Computed values

We ran TPSS on Al4Rh3Cu (space group Pmmm) and found that its volume of the conventional unit cell (Z = 1) is 106.5 Å³ and its volume per atom is 13.32 Å³. When Zr2RuSi2 (space group Immm) is calculated with DFT (PBEsol), the unit cell volume (Z = 2) is 164.0 Å³. We ran PET-MAD-S 1.6 (machine-learned potential) on Cs2BaSnI6 (space group P4/m) and found that its unit cell volume is 517.3 Å³ and its number of atoms in the cell is 10. When IrRh2Te3S6 (space group C2/m) is calculated with DFT (PBEsol), the unit cell volume is 497.2 Å³, the number of formula units Z is 2 and the volume per atom is 20.72 Å³. When FeRb3O4 (space group P-42c) is calculated with DFT (PBE), the unit cell volume (16 atoms) is 346.1 Å³. When WCuAl4 (space group I4/mmm) is calculated with WC, the volume of the unit cell is 212.5 Å³ and the number of atoms in the cell is 12. We ran vdW-DF3-opt2 on ordered P2Se0.75S0.25 (space group Cm) and found that its unit cell volume is 496.4 Å³ and its number of atoms in the cell is 24. We ran MACE-MPA-0 (machine-learned potential) on La2PtN2 (space group I4/mmm) and found that its conventional cell volume is 179.7 Å³ and its number of formula units Z is 2. We ran DFT (PBEsol) on LiPd4PBi2 (space group P4/mmm) and found that its unit-cell volume (Z = 1) is 185.2 Å³. We ran r2SCAN+rVV10 on Th6Rb12Se19 (space group P1) and found that its unit cell volume is 1261 Å³ and its number of atoms in the cell is 37. When HgCdS2 (space group P3m1) is calculated with PET-OMAD-S (machine-learned potential), the volume of the conventional unit cell is 100.1 Å³ and the number of formula units Z is 1. When La3SbO3 (space group Fmmm) is calculated with r2SCAN meta-GGA, the cell volume V (56 atoms) is 1362 Å³. When body-centered cubic strontium is calculated with TPSS, the conventional cell volume is 107.4 Å³, the number of atoms in the cell is 2 and the volume per atom is 53.68 Å³. We ran MACE-MPA-0 (machine-learned potential) on platinum monoboride (space group I41/amd) (remark: doubtful: it relaxed to a cell whose proportions differ from the given one's by over 8%) and found that its volume of the conventional unit cell is 179.4 Å³, its number of formula units Z is 8 and its volume per atom is 11.21 Å³. When Sc3Ni2Si (space group Cmcm) is calculated with r2SCAN meta-GGA, the cell volume (Z = 4) is 408.5 Å³. When MgCu2SiSe2S2 (space group C2) is calculated with r2SCAN+rVV10, the cell volume is 318.7 Å³ and the number of formula units Z is 2. When IrV5 (space group Cmmm) is calculated with r2SCAN+rVV10, the conventional cell volume (12 atoms) is 157.7 Å³. We ran r2SCAN meta-GGA on Ag5La6 (space group Immm) and found that its volume of the unit cell (Z = 2) is 646.8 Å³. We ran r2SCAN+rVV10 on CsIn3Sb2Te2 (space group I-4m2) and found that its cell volume is 597.4 Å³ and its number of atoms in the cell is 16. We ran r2SCAN meta-GGA on BaMn2As2 (space group I4/mmm) and found that its unit cell volume (10 atoms) is 234.0 Å³ and its volume per atom is 23.40 Å³. When nickel is calculated with DFT (PBEsol), the conventional cell volume is 41.47 Å³, the number of atoms in the cell is 4 and the volume per atom is 10.37 Å³. When C49 hafnium digermanide is calculated with DFT-LDA, the unit-cell volume (Z = 4) is 203.9 Å³. We ran HSE06 hybrid DFT on Zn2MgN2 (space group Pmma) and found that its volume of the conventional unit cell (Z = 2) is 118.6 Å³. We ran DFT (PBEsol) on PtRh2Cu (space group I-4m2) and found that its unit cell volume (Z = 2) is 107.2 Å³. We ran DFT-LDA on CaScCu2Ge2 (space group P-3m1) and found that its unit cell volume is 103.3 Å³ and its number of formula units Z is 1. When NbW2TiC4 (space group Cmm2) is calculated with r2SCAN+SOC, the unit cell volume is 172.3 Å³ and the number of formula units Z is 2. We ran r2SCAN+D3(BJ) on ordered SnS0.2Se1.8 (space group P3m1) and found that its cell volume is 389.4 Å³ and its number of atoms in the cell is 15. When ordered Sn0.125Si0.875 (space group R3) is calculated with DFT (PBEsol), the unit cell volume (hexagonal axes, 24 atoms) is 462.5 Å³. When β-diniobium nitride (space group P-31m) is calculated with MACE-MPA-0 (machine-learned potential), the unit cell volume (9 atoms) is 124.4 Å³. When HgCdSe2 (space group R3m) is calculated with PET-OMAD-S (machine-learned potential), the volume of the conventional unit cell (hexagonal axes) is 341.6 Å³, the number of formula units Z is 3 and the volume per atom is 28.47 Å³. We ran r2SCAN+rVV10 on Cd2Ba2As3 (space group C2/m) and found that its cell volume is 801.9 Å³ and its number of atoms in the cell is 28. When Hf2Sb (space group Fmmm) is calculated with PET-MAD-S 1.6 (machine-learned potential), the conventional cell volume (Z = 8) is 525.9 Å³ and the volume per atom is 21.91 Å³.